DFT-r2SCAN gives KMg2Cl5 [Cmcm] a formation enthalpy of -2.16 eV/atom.
PET-OMAD-S (machine-learned potential) gives Mg2HgZn2Te5 [R3m] an elastic stiffness coefficient c44 of 11.51 GPa, a Poisson's ratio (Hill) of 0.346, a polycrystalline longitudinal sound velocity of 3.304 km s⁻¹, a transverse elastic wave velocity in the polycrystal of 1.605 km s⁻¹ and a θD from the mean sound velocity of 170.2 K.